{"formula": "Ca4 Ni4 Si3", "sg": "Cmcm", "xc": "DFT (r2SCAN)", "ω_p [eV]": 3.54, "Fermi-surface rms average of v_F [×10⁵ m/s]": 4.85, "product of resistivity and mean free path [×10⁻¹⁶ Ω m²]": 20.9, "minimum plasma frequency [eV]": 0.93, "maximum Drude plasma frequency [eV]": 5.07, "figure of merit ρλ along the optimal transport axis [×10⁻¹⁶ Ω m²]": 10.9}
{"formula": "Ba4 S10 U3", "sg": "I4/mmm", "xc": "r2SCAN+rVV10", "number of 5p electrons per barium atom in filled states": 6.0, "normalized first moment of the occupied Ba 5p projected density of states about E_F [eV]": -14.58, "number of 6d electrons per uranium atom in filled states": 2.6, "number of 5f electrons per uranium atom in filled states": 3.0, "normalized first moment of the occupied U 5f projected density of states about E_F [eV]": -1.45, "number of 3p electrons per sulfur atom in filled states": 4.8}